Simulation summary

According to r²SCAN, Ca3Lu2Hf3O12 (Ia-3d) has a volume of the conventional unit cell of 2301 Å³, a number of formula units Z of 8 and a volume per atom of 14.38 Å³. At the HSE06 level, La2MgZnN (No. 123) shows a volume of the conventional unit cell (5 atoms) of 113.8 Å³ and a volume per atom of 22.75 Å³. At the SevenNet-l3i5 (machine-learned potential) level, lonsdaleite-type Sn shows a volume of the conventional unit cell (4 atoms) of 146.2 Å³. At the GGA-PBEsol level, B2 AlRu shows a volume of the conventional unit cell (2 atoms) of 26.40 Å³.